Computed values

Q: What does DFT (PBEsol) give for MoRu4Cu (I422)?
A: The cell volume is 167.5 Å³, the number of atoms in the cell is 12 and the volume per atom is 13.96 Å³.

Task: estimate the r²SCAN+rVV10 result for gold scandium telluride (AuScTe₃) (P2₁/m).
Answer: unit cell volume 1169 Å³ and number of formula units Z 8

Task: estimate the r2SCAN meta-GGA result for cadmium indium tin nitride (CdIn₂SnN₄) (I4̄2m).
Answer: volume of the unit cell (16 atoms) 249.6 Å³ and volume per atom 15.60 Å³

Task: estimate the PET-OMat-S (machine-learned potential) result for Cr2Pt3 (I4/mmm).
Answer: volume of the unit cell (Z = 2) 139.4 Å³ and volume per atom 13.94 Å³

Q: What does DFT (PBE) give for HfSnO4 (P-4m2)?
A: The unit-cell volume (6 atoms) is 70.04 Å³.

Task: estimate the r2SCAN meta-GGA result for thallium barium oxide (Tl₂Ba₂O₃) (R3̄m).
Answer: unit cell volume (hexagonal axes) 463.9 Å³ and number of formula units Z 3

Q: What does r2SCAN meta-GGA give for intermetallic MnGaAl₃ (Imma)?
A: The unit cell volume (Z = 4) is 315.0 Å³.

Q: What does DFT (PBEsol) give for Sc2O3 (C2/m)?
A: The cell volume V is 238.5 Å³ and the number of atoms in the cell is 20.

Task: estimate the DFT (PBEsol) result for YAlN2 (R3m).
Answer: unit cell volume (hexagonal axes) 168.6 Å³, number of formula units Z 3 and volume per atom 14.05 Å³

Task: estimate the r2SCAN meta-GGA result for Sc2P3N7 (P-421m).
Answer: cell volume V (24 atoms) 249.6 Å³

Task: estimate the PET-OMat-S (machine-learned potential) result for Fe2NiZnC (P4/mmm).
Answer: cell volume (5 atoms) 53.25 Å³ and volume per atom 10.65 Å³

Q: What does PET-OMAD-S (machine-learned potential) give for mercury thallium telluride (HgTl₂Te₄) (I4̄)?
A: The unit cell volume (14 atoms) is 487.4 Å³.

Q: What does HSE06 hybrid DFT give for ordered Mo₀.₅W₀.₅N₂ (Pmm2)?
A: The volume of the conventional unit cell is 55.90 Å³ and the number of atoms in the cell is 6.

Task: estimate the optB88-vdW result for Cs2PtI6 (Fm-3m).
Answer: unit cell volume 1507 Å³ and number of formula units Z 4

Q: What does DFT (PBEsol) give for ordered Mn₃Si₁.₅Ge₀.₅ (R3m)?
A: The unit cell volume (hexagonal axes) is 373.6 Å³ and the number of atoms in the cell is 30.

Task: estimate the DFT (PBEsol) result for CaBGeP (P4/nmm).
Answer: conventional cell volume (8 atoms) 141.9 Å³

Q: What does r2SCAN meta-GGA give for cobalt manganese germanide (Co₂MnGe) (Pmn2₁)?
A: The volume of the conventional unit cell (8 atoms) is 98.64 Å³.

Q: What does r2SCAN meta-GGA give for rutile-type NiF₂?
A: The unit cell volume (Z = 2) is 66.17 Å³.

Q: What does GFN1-xTB (tight binding) give for ordered GaP₀.₅As₀.₂₅Sb₀.₂₅ (P4̄m2)?
A: The unit-cell volume is 194.6 Å³, the number of atoms in the cell is 8 and the volume per atom is 24.33 Å³.

Task: estimate the r2SCAN meta-GGA result for sodium barium tantalum oxide (NaBaTa₂O₆) (Fm3̄m).
Answer: cell volume 520.8 Å³ and number of atoms in the cell 40

Q: What does r²SCAN+rVV10 give for C₄H₄I₂ (P1̄)?
A: The unit cell volume is 324.4 Å³ and the number of formula units Z is 2.

Task: estimate the r2SCAN meta-GGA result for lanthanum vanadium zinc nitride (La₂VZnN) (P4/mmm).
Answer: volume of the conventional unit cell (5 atoms) 108.6 Å³

Task: estimate the GFN1-xTB (tight binding) result for zinc blende BeTe.
Answer: conventional cell volume (8 atoms) 171.4 Å³

Task: estimate the HSE06 hybrid DFT result for intermetallic ScTiAg (P4/nmm).
Answer: conventional cell volume 115.8 Å³ and number of formula units Z 2